At the r²SCAN level, Nb₃Ge₂ (space group P4/mbm) shows a magnetic moment per formula unit of 0.00 μB.

According to r²SCAN, KIrP₂ (space group I4̄2d) has a magnetic moment per formula unit of 0.00 μB.

At the HSE06 level, K₄CaSi₂Se₂S₄ (space group C2) shows a magnetic moment per formula unit of 0.00 μB.

At the r²SCAN level, Au₂Re₃Se₆ (space group C2/c) shows a magnetic moment per formula unit of 0.00 μB.

According to HSE06+D3, rock-salt lead sulfide has a magnetic moment per formula unit of 0.00 μB.

According to HSE06, CsTl₂GaF₆ (space group Cm) has a magnetic moment per formula unit of 0.00 μB.

According to r2SCAN+rVV10, EuGa₂Te₄ (space group Cccm) has a magnetic moment per formula unit of 0.00 μB.

According to r2SCAN+U, Mg₇FeO₈ (space group Fm3̄m) has a magnetic moment per formula unit of 0.00 μB.

According to rev-vdW-DF2, FeRhCoSi (space group F4̄3m) has a magnetic moment per formula unit of 4.69 μB.

At the r²SCAN level, CsCu2Se2 (space group I4/mmm) shows a magnetic moment per formula unit of 0.00 μB.

At the r²SCAN level, Cu₈Ga₇RhO₁₆ (space group P1) (remark: the magnetic order is undecided) shows a magnetic moment per formula unit of 2.00 μB.

At the r²SCAN level, LuSbO₄ (space group Cmc2₁) shows a magnetic moment per formula unit of 0.00 μB.